Simulation summary

We ran GGA-PBE on tetragonal NiAg (I4_1/amd, No. 141) and found that its net magnetic moment μ is 0.11 μ_B/atom.
We ran r²SCAN on monoclinic RbSbBr2F2 (P2_1/m, No. 11) and found that its net magnetic moment μ is 0.00 μ_B/atom.
When TlInS2 (P-6m2) is calculated with r2SCAN+rVV10, the net magnetic moment μ is 0.00 μ_B/atom.
We ran r2SCAN+U on tetragonal Ac2NiAlO6 (I4/mmm, No. 139) and found that its net magnetic moment μ is 0.10 μ_B/atom.
When orthorhombic Sc5NiTl2Sn (Cmcm, No. 63) is calculated with r²SCAN, the net magnetic moment μ is 0.00 μ_B/atom.
When orthorhombic TiReP (Ima2, No. 46) is calculated with r²SCAN, the net magnetic moment μ is 0.00 μ_B/atom.
When tetragonal TlAu4I5 (P-42_1m, No. 113) is calculated with r2SCAN+rVV10, the net magnetic moment μ is 0.00 μ_B/atom.
When BiCd2O2(AsO4) (Cmc21) is calculated with r²SCAN, the net magnetic moment μ is 0.00 μ_B/atom.
When CsTl2LuF6 (P21/c) is calculated with GGA-PBE, the net magnetic moment μ is 0.00 μ_B/atom.
When cubic BaIn2O4 (Fd-3m, No. 227) is calculated with r2SCAN+rVV10, the net magnetic moment μ is 0.00 μ_B/atom.
When Nb3GaB4 (P-6m2) is calculated with r²SCAN, the net magnetic moment μ is 0.00 μ_B/atom.
When hexagonal CsLaHg2Cd2 (P-6m2, No. 187) is calculated with r²SCAN, the net magnetic moment μ is 0.00 μ_B/atom.